Calculated properties

r²SCAN gives a-Cu<sub>66</sub>Si<sub>34</sub> (remark: a learned potential made the glass; some cells are partly ordered; not converged) a Seebeck coefficient at 300 K of 0.3 uV/K.